Simulation summary

Task: estimate the r²SCAN+rVV10 result for the potassium erbium hafnium selenide K2Er2HfSe6 [C2/m] (remark: 4f levels left out).
Answer: E_hull 8 meV per atom, mass density 5.54 g/cc and spin-orbit-corrected formation energy per atom -1.898 eV atom⁻¹

Q: What does DFT-r2SCAN give for As2 Hf1 O8 Pb1 [C2/m]?
A: The E_hull is 8 meV per atom, the cohesive energy is 5.13 eV atom⁻¹, the mass density is 6.10 g/cc and the spin-orbit-corrected formation energy per atom is -1.964 eV atom⁻¹.

Q: What does r²SCAN+U give for the strontium neptunium hafnium oxide SrNpHfO6 [P-31c]?
A: The E_hull is 85 meV per atom and the mass density is 7.08 g/cc.

Q: What does r²SCAN+rVV10 give for C13H24N2O [P2/c]?
A: The E_hull is 58 meV per atom, the cohesive energy is 4.44 eV atom⁻¹ and the mass density is 1.24 g/cc.

Task: estimate the r²SCAN+rVV10 result for C10H2Cl4F3NO2 [P-1].
Answer: E_hull 145 meV per atom, cohesive energy 5.10 eV atom⁻¹ and mass density 2.05 g/cc

Task: estimate the r²SCAN+U result for the thallium calcium iron fluoride Tl2CaFe3F12 [C2/m].
Answer: E_hull 32 meV per atom, mass density 4.67 g/cc and spin-orbit-corrected formation energy per atom -2.712 eV atom⁻¹

Task: estimate the r²SCAN+U result for the strontium iron fluoride Sr2FeF6 [P21/c].
Answer: E_hull 66 meV per atom and mass density 4.24 g/cc

Task: estimate the DFT-r2SCAN result for Nd3 O12 Sb5 [I-43m] (remark: 4f levels left out).
Answer: E_hull 0.0 meV per atom, mass density 6.08 g/cc and spin-orbit-corrected formation energy per atom -2.335 eV atom⁻¹

Task: estimate the r²SCAN+U result for hexagonal lutetium manganite [P63cm].
Answer: E_hull 0.0 meV per atom and mass density 7.72 g/cc

Q: What does DFT-r2SCAN give for the sodium barium rhodium hydride NaBaRhH6 [F-43m]?
A: The E_hull is 0.0 meV per atom, the cohesive energy is 3.07 eV atom⁻¹ and the mass density is 3.81 g/cc.

Q: What does r²SCAN+rVV10 give for K2Se5 (potassium pentaselenide) [C2/m]?
A: The E_hull is 0.0 meV per atom, the cohesive energy is 2.89 eV atom⁻¹ and the mass density is 3.99 g/cc.

Task: estimate the r²SCAN+rVV10 result for Rb2TaNiS4 [Fddd].
Answer: E_hull 27 meV per atom, cohesive energy 4.63 eV atom⁻¹, mass density 4.11 g/cc and spin-orbit-corrected formation energy per atom -1.229 eV atom⁻¹

Task: estimate the DFT-r2SCAN result for LaWN3 (lanthanum tungsten nitride) [Pmc21].
Answer: E_hull 12 meV per atom, cohesive energy 6.46 eV atom⁻¹, mass density 9.28 g/cc and spin-orbit-corrected formation energy per atom -1.197 eV atom⁻¹

Q: What does r²SCAN+U give for the scandium vanadium oxide ScVO3 [Pnma]?
A: The E_hull is 35 meV per atom and the mass density is 4.62 g/cc.

Task: estimate the DFT-r2SCAN result for Br1 Gd1 Mo1 O4 [P-1].
Answer: E_hull 0.0 meV per atom, cohesive energy 5.81 eV atom⁻¹ and mass density 5.21 g/cc

Task: estimate the r²SCAN+U result for SrCrSi4O10 [P4/ncc].
Answer: E_hull 3 meV per atom and mass density 3.14 g/cc

Q: What does DFT-r2SCAN give for Al1 P3 Si1 [Pnma]?
A: The E_hull is 12 meV per atom, the cohesive energy is 4.06 eV atom⁻¹ and the mass density is 2.76 g/cc.

Task: estimate the r²SCAN+rVV10 result for C13H19N3S2 [P-1].
Answer: E_hull 178 meV per atom, cohesive energy 4.52 eV atom⁻¹ and mass density 1.33 g/cc

Q: What does DFT-r2SCAN give for the samarium ytterbium sulfide SmYbS3 [Cmcm] (remark: 4f levels left out)?
A: The E_hull is 26 meV per atom, the mass density is 6.10 g/cc, the total magnetization excluding the 4f moments of samarium is 0.00 μB per formula unit and the spin-orbit-corrected formation energy per atom is -2.230 eV atom⁻¹.

Task: estimate the r²SCAN+U result for NaV4O10 [P-1].
Answer: E_hull 15 meV per atom and mass density 3.29 g/cc

Task: estimate the DFT-r2SCAN result for the cesium thallium tantalum oxide Cs2TlTaO4 [Imm2].
Answer: E_hull 5 meV per atom, cohesive energy 5.08 eV atom⁻¹, mass density 6.05 g/cc and spin-orbit-corrected formation energy per atom -2.217 eV atom⁻¹

Q: What does r²SCAN+rVV10 give for C2H8Br2Si2 [Pbca]?
A: The E_hull is 80 meV per atom, the cohesive energy is 3.60 eV atom⁻¹ and the mass density is 2.15 g/cc.

Task: estimate the DFT-r2SCAN result for the barium hafnium fluoride BaHf2F10 [C2/c].
Answer: E_hull 12 meV per atom, cohesive energy 5.95 eV atom⁻¹, mass density 5.75 g/cc and spin-orbit-corrected formation energy per atom -4.132 eV atom⁻¹

Q: What does r²SCAN+rVV10 give for Br1 H1 O1 Rb2 [P21/m]?
A: The E_hull is 9 meV per atom, the cohesive energy is 3.32 eV atom⁻¹ and the mass density is 3.49 g/cc.

Q: What does r²SCAN+rVV10 give for C7H4N3OTl [P-1]?
A: The E_hull is 366 meV per atom, the cohesive energy is 5.11 eV atom⁻¹, the mass density is 3.13 g/cc and the spin-orbit-corrected formation energy per atom is 0.083 eV atom⁻¹.

Task: estimate the DFT-r2SCAN result for the calcium copper iridium oxide Ca2CuIrO6 [C2/m].
Answer: E_hull 53 meV per atom, cohesive energy 5.02 eV atom⁻¹, mass density 6.05 g/cc and spin-orbit-corrected formation energy per atom -1.810 eV atom⁻¹

Task: estimate the DFT-r2SCAN result for Cu2 Ge1 S2 Te2 Zn1 [C2].
Answer: E_hull 58 meV per atom, cohesive energy 3.31 eV atom⁻¹, mass density 5.39 g/cc and spin-orbit-corrected formation energy per atom -0.356 eV atom⁻¹

Q: What does r²SCAN+rVV10 give for Gd1 S1 Se1 Tl1 [R3m]?
A: The E_hull is 2 meV per atom, the cohesive energy is 4.74 eV atom⁻¹, the mass density is 7.09 g/cc and the spin-orbit-corrected formation energy per atom is -1.593 eV atom⁻¹.

Q: What does DFT-r2SCAN give for As4 Cd1 Ga4 Se1 [R3m]?
A: The E_hull is 24 meV per atom, the cohesive energy is 3.14 eV atom⁻¹ and the mass density is 5.37 g/cc.

Task: estimate the DFT-r2SCAN result for CsC4O3N2H4I [P-1].
Answer: E_hull 79 meV per atom, cohesive energy 4.73 eV atom⁻¹, mass density 2.71 g/cc and spin-orbit-corrected formation energy per atom -0.741 eV atom⁻¹

Task: estimate the r²SCAN+rVV10 result for Cs2SrNb6Cl18 [R-3].
Answer: E_hull 0.0 meV per atom, cohesive energy 4.42 eV atom⁻¹ and mass density 3.80 g/cc

Task: estimate the DFT-r2SCAN result for the copper vanadium fluoride CuVF6 [P-1].
Answer: E_hull 0.0 meV per atom, cohesive energy 4.39 eV atom⁻¹ and mass density 3.91 g/cc